Simulation summary

When MgAgCd2 [Fm-3m] is calculated with SCAN, the unit-cell volume is 304.3 Å³ and the number of atoms in the cell is 16.
We ran GGA-PBEsol on Zr3C2 [R-3m] and found that its unit-cell volume (hexagonal axes, Z = 3) is 228.9 Å³.
We ran GGA-PBEsol on Zn2Ti3O8 [R-3m] and found that its unit-cell volume (hexagonal axes) is 432.7 Å³, its number of formula units Z is 3 and its volume per atom is 11.09 Å³.
We ran r²SCAN on V3AlC2 [P63/mmc] and found that its unit-cell volume (12 atoms) is 130.6 Å³ and its volume per atom is 10.88 Å³.
When K4Nb2O7 [C2/m] is calculated with r²SCAN, the unit-cell volume is 506.5 Å³ and the number of formula units Z is 2.
We ran r²SCAN on Y4BiSb3 [Cmmm] and found that its unit-cell volume (Z = 2) is 485.6 Å³ and its volume per atom is 30.35 Å³.
When LiCo2P2 [I4/mmm] is calculated with GGA-PBEsol, the unit-cell volume is 121.5 Å³, the number of atoms in the cell is 10 and the volume per atom is 12.15 Å³.
When C4F6 [R-3m] is calculated with r2SCAN+D3(BJ) (remark: doubtful), the unit-cell volume (hexagonal axes) is 408.7 Å³ and the number of atoms in the cell is 30.
We ran r²SCAN on Pt7Au [Fm-3m] and found that its unit-cell volume is 497.1 Å³, its number of atoms in the cell is 32 and its volume per atom is 15.53 Å³.
When KLaHf2O6 [Pmm2] is calculated with GGA-PBEsol, the unit-cell volume is 136.9 Å³ and the number of atoms in the cell is 10.
We ran MS-PBEl on AlB2-type NbB2 [P6/mmm] and found that its unit-cell volume (3 atoms) is 27.67 Å³.
We ran GGA-PBEsol on Ga2SSe2 [I41md] and found that its unit-cell volume (Z = 4) is 543.2 Å³.